Computed values

formula; symmetry; theory; result
As4 In5 Sb1; I4̄m2; GFN1-xTB (tight binding); "unit cell volume 588.0 Å³; number of atoms in the cell 20"
Fe1 Li1 O3; Fddd; r2SCAN+U; unit cell volume (80 atoms) 763.2 Å³
EuZn5; P6/mmm; r2SCAN meta-GGA; unit cell volume (Z = 1) 105.0 Å³
Lu2 Nb1 O8 Ta1; I4̄m2; DFT (PBE); unit cell volume (24 atoms) 344.5 Å³
SrVNiAs2; I-4m2; r2SCAN meta-GGA; "unit cell volume 197.6 Å³; number of formula units Z 2"
Br1 Ge1 La1; R3̄m; r2SCAN+rVV10; unit cell volume (hexagonal axes, Z = 6) 526.3 Å³
La1 Mg4 Si3; P4/mmm; DFT-LDA; "unit cell volume 163.7 Å³; number of formula units Z 1"
Ag1 Au1 Na2 Se2; P6̄m2; DFT-LDA; "unit cell volume 127.5 Å³; number of formula units Z 1"
Ga4 S3 Se1; C2/m; HSE06+D3; "unit cell volume 734.4 Å³; number of atoms in the cell 32"
C₁₃H₁₀N₂O₄; Pc; r2SCAN+rVV10; "unit cell volume 540.0 Å³; number of atoms in the cell 58"
Ga2 In3 Te5; I4/mmm; DFT (PBEsol); "unit cell volume 549.3 Å³; number of atoms in the cell 20; volume per atom 27.47 Å³"
Mg2 Mn1 Nb2 O8; C2/c; r2SCAN+U; "unit cell volume 592.3 Å³; number of formula units Z 4; volume per atom 11.39 Å³"
Ge1 O6 Pt2; Pnnm; r2SCAN meta-GGA; "unit cell volume 190.3 Å³; number of formula units Z 2"
HfZrGe2O8; I-4; DFT-LDA; unit cell volume (24 atoms) 243.1 Å³
Ag4 Ba1 Y1; F4̄3m; r2SCAN-L; "unit cell volume 576.7 Å³; number of formula units Z 4"
half-Heusler ScAuSn; F4̄3m; r2SCAN meta-GGA; "unit cell volume (Z = 4) 270.0 Å³; volume per atom 22.50 Å³"
Cs2 F6 Mn1 Na1; Fm3̄m; DFT (PBE); unit cell volume (40 atoms) 696.2 Å³
K1 Li1 Mg1 Si1 Te4; I4̄; HSE06 hybrid DFT; unit cell volume (16 atoms) 523.5 Å³
Ba2 Cu2 Mn1 O2 Te2; I4/mmm; r2SCAN meta-GGA; "unit cell volume 375.1 Å³; number of formula units Z 2"
B1 Li1 Si1; Pnma; HSE06 hybrid DFT; "unit cell volume 127.8 Å³; number of formula units Z 4"
Hf2 Rh3 Y1; P4/mmm; r2SCAN meta-GGA; unit cell volume (Z = 1) 109.8 Å³
Na1 Re1 S4; I4₁/amd; PET-MAD-S 1.6 (machine-learned potential); "unit cell volume 664.9 Å³; number of formula units Z 4"
Cd5 Pb1 Se5 Te1; Cm; DFT (PBEsol); "unit cell volume (24 atoms) 721.6 Å³; volume per atom 30.07 Å³"
LiRu4ZnP4; I4mm; r2SCAN meta-GGA; "unit cell volume (Z = 2) 318.4 Å³; volume per atom 15.92 Å³"
Al2 Co1 Mn1; I4/mmm; r2SCAN meta-GGA; unit cell volume (Z = 2) 100.3 Å³
Cu1 Pt1 Sc1 Tl1; F4̄3m; vdW-DF3-opt1; unit cell volume (Z = 4) 275.3 Å³
Nb5 Sn3; I4/mcm; DFT (PBE); unit cell volume (Z = 4) 631.6 Å³
Na3In2AlTe6; I-42d; r2SCAN+rVV10; "unit cell volume (48 atoms) 1716 Å³; volume per atom 35.75 Å³"
Li1 Na1 Nb1 O6 Ta1; R3; MACE-MPA-0 (machine-learned potential); "unit cell volume (hexagonal axes) 355.3 Å³; number of formula units Z 3"
Nb1 Rh6 Ta1; P4/mmm; MACE-MPA-0 (machine-learned potential); "unit cell volume 119.3 Å³; number of formula units Z 1"
Bi2 P1 Ta6; P6̄2m; DFT (PBEsol); "unit cell volume 165.6 Å³; number of atoms in the cell 9; volume per atom 18.40 Å³"
Mg1 N1 Ti3; Pm3̄m; r2SCAN meta-GGA; unit cell volume (Z = 1) 73.20 Å³